First-principles data

compound; space group; case; functional; a-axis lattice constant [Å]; c lattice constant [Å]; mass per unit volume [g/cm^3]; avg. NN distance r_NN [Å]; shortest Se–X distance (X in the first shell) [Å]; largest Se–ligand distance in the first coordination shell [Å]
Sn2PtS3Se3; P3m1; -0.5% uniaxial strain parallel to [1-100]; HSE06+D3; 3.674; 17.78; 6.098; 2.542; 2.477; 2.664